r2SCAN+rVV10 run on La4IrAsSe2 (P2/m) finished: elastic constant C11 = 128 GPa, elastic constant C12 = 40.6 GPa, elastic constant C13 = 52.6 GPa, elastic constant C22 = 111 GPa, elastic constant C23 = 47.0 GPa, elastic constant C33 = 105 GPa
r2SCAN run on Mg2AgGa2Al2 (C2/m) finished: elastic constant C44 = 16.0 GPa, elastic constant C55 = 30.7 GPa, elastic constant C66 = 6.5 GPa, elastic constant C15 = 16.8 GPa, elastic constant C25 = 0.4 GPa, elastic constant C35 = 4.3 GPa